Computed values

## CeRhTe [F-43m]
DFT (r2SCAN) results
electrons per atom (filled shells, Te 5s): 1.6
band centre from the valence band top (filled shells, Te 5s): -12.42 eV
electrons per atom (filled shells, Te 5p): 4.2
band centre from the valence band top (filled shells, Te 5p): -4.30 eV

## MgZr5Zn6 [Immm]
DFT (r2SCAN) results
electrons per atom (filled shells, Zr 4d): 3.6
band centre from the Fermi level (filled shells, Zr 4d): -1.70 eV
electrons per atom (filled shells, Zn 3d): 9.9
band centre from the Fermi level (filled shells, Zn 3d): -7.31 eV

## Ba2Zn2Ga [C2/m]
DFT (r2SCAN) results
electrons per atom (filled shells, Ga 4p): 3.4
band centre from the Fermi level (filled shells, Ga 4p): -1.57 eV

## Zr4Fe3Rh [Pmmm]
DFT (r2SCAN) results
electrons per atom (filled shells, Zr 4d): 3.1
band centre from the Fermi level (filled shells, Zr 4d): -2.25 eV
electrons per atom (filled shells, Fe 3d): 6.9
band centre from the Fermi level (filled shells, Fe 3d): -1.71 eV
electrons per atom (filled shells, Rh 4d): 8.3
band centre from the Fermi level (filled shells, Rh 4d): -3.20 eV

## wurtzite zinc monoxide [P63mc]
DFT (r2SCAN) results
electrons per atom (filled shells, Zn 3d): 9.9
band centre from the valence band top (filled shells, Zn 3d): -4.62 eV
electrons per atom (filled shells, O 2p): 5.4
band centre from the valence band top (filled shells, O 2p): -3.14 eV

## Y2PdGa2 [C2/m]
DFT (r2SCAN) results
electrons per atom (filled shells, Ga 4p): 2.4
band centre from the Fermi level (filled shells, Ga 4p): -1.99 eV

## CeUBr2Cl4 [Pm]
r2SCAN+U results
electrons per atom (filled shells, Ce 5d): 1.5
electrons per atom (filled shells, Ce 4f): 1.2
band centre from the valence band top (filled shells, Ce 4f): -1.28 eV
electrons per atom (filled shells, U 6d): 1.6
electrons per atom (filled shells, U 5f): 3.2
band centre from the valence band top (filled shells, U 5f): -0.10 eV

## BiAsO4 (bismuth orthoarsenate) [Pmn21]
DFT (r2SCAN) results
electrons per atom (filled shells, Bi 6s): 1.9
band centre from the valence band top (filled shells, Bi 6s): -8.18 eV
electrons per atom (filled shells, Bi 6p): 1.2
band centre from the valence band top (filled shells, Bi 6p): -4.03 eV
electrons per atom (filled shells, As 4s): 0.5
band centre from the valence band top (filled shells, As 4s): -8.58 eV

## LiY3Tl4 [R-3m]
DFT (r2SCAN) results
electrons per atom (filled shells, Y 4d): 2.1
band centre from the Fermi level (filled shells, Y 4d): -2.21 eV
electrons per atom (filled shells, Tl 6s): 1.4
band centre from the Fermi level (filled shells, Tl 6s): -6.97 eV
electrons per atom (filled shells, Tl 6p): 2.2
band centre from the Fermi level (filled shells, Tl 6p): -2.05 eV

## Zr3CoGa3 [C2/m]
DFT (r2SCAN) results
electrons per atom (filled shells, Ga 4p): 2.5
band centre from the Fermi level (filled shells, Ga 4p): -2.42 eV

## La2InN3 [C2/c]
DFT (r2SCAN) results
electrons per atom (filled shells, La 5d): 1.5
band centre from the valence band top (filled shells, La 5d): -2.04 eV
electrons per atom (filled shells, La 4f): 0.2
band centre from the valence band top (filled shells, La 4f): -1.04 eV
electrons per atom (filled shells, In 5s): 0.8
band centre from the valence band top (filled shells, In 5s): -6.42 eV

## IrPtBi4 [P2/m]
r2SCAN+rVV10 results
electrons per atom (filled shells, Ir 5d): 8.2
band centre from the Fermi level (filled shells, Ir 5d): -2.48 eV
electrons per atom (filled shells, Pt 5d): 9.0
band centre from the Fermi level (filled shells, Pt 5d): -3.50 eV
electrons per atom (filled shells, Bi 6s): 1.9
band centre from the Fermi level (filled shells, Bi 6s): -10.99 eV

## Hf4InSnB2 [P-6m2]
DFT (r2SCAN) results
electrons per atom (filled shells, Sn 5s): 1.4
band centre from the Fermi level (filled shells, Sn 5s): -7.24 eV
electrons per atom (filled shells, Sn 5p): 2.8
band centre from the Fermi level (filled shells, Sn 5p): -2.58 eV
electrons per atom (filled shells, B 2p): 2.7
band centre from the Fermi level (filled shells, B 2p): -1.86 eV

## LaMgPt4Al2 [R-3m]
DFT (r2SCAN) results
electrons per atom (filled shells, Al 3p): 2.3
band centre from the Fermi level (filled shells, Al 3p): -3.94 eV

## La(HCO2)3 [R3m]
DFT (r2SCAN) results
electrons per atom (filled shells, C 2p): 1.9
band centre from the valence band top (filled shells, C 2p): -5.66 eV
electrons per atom (filled shells, O 2p): 4.6
band centre from the valence band top (filled shells, O 2p): -2.87 eV

## RbKGeSeS2 [C2/m]
r2SCAN+rVV10 results
electrons per atom (filled shells, Rb 4p): 6.0
band centre from the valence band top (filled shells, Rb 4p): -10.03 eV
electrons per atom (filled shells, K 3p): 6.0
band centre from the valence band top (filled shells, K 3p): -12.92 eV
electrons per atom (filled shells, Ge 4s): 1.2
band centre from the valence band top (filled shells, Ge 4s): -9.52 eV